Simulation summary

| Crystal | Space group | Functional | Result |
|---|---|---|---|
| Li3AuS2 | No. 72 | r2SCAN+rVV10 | conventional cell volume (24 atoms) 403.7 Å³ |
| pyrite-type zinc dioxide | - | GGA-PBEsol | volume of the conventional unit cell 115.3 Å³; number of formula units Z 4 |
| B2 cobalt monoaluminide | - | EAM (force field) | conventional cell volume 26.15 Å³; number of atoms in the cell 2; volume per atom 13.08 Å³ |
| Cd4SeSTe2 | No. 39 | Stillinger-Weber (force field) | volume of the unit cell 956.5 Å³; number of formula units Z 4 |
| Pd2Ni3PtSi4 | No. 38 | GGA-PBEsol | cell volume (20 atoms) 249.4 Å³ |
| TiTaMo2 | No. 44 | GGA-PBEsol | conventional cell volume 127.4 Å³; number of atoms in the cell 8 |
| Ba2HfTiO6 | No. 99 | r²SCAN | volume of the unit cell 138.0 Å³; number of formula units Z 1 |
| alpha-PbO | P4/nmm | optB88-vdW | unit cell volume 85.84 Å³; number of atoms in the cell 4 |
| Sr2PdZn | No. 160 | r²SCAN | volume of the conventional unit cell (hexagonal axes) 400.6 Å³; number of atoms in the cell 12 |
| MgCu2SiSSe3 | No. 8 | GGA-PBEsol | volume of the conventional unit cell (16 atoms) 330.7 Å³ |
| Ir3GaAl2 | No. 123 | r²SCAN | cell volume V (6 atoms) 81.30 Å³ |
| Ba7RhTa16O48 | C2/m | r2SCANh | cell volume V 2179 Å³; number of formula units Z 2 |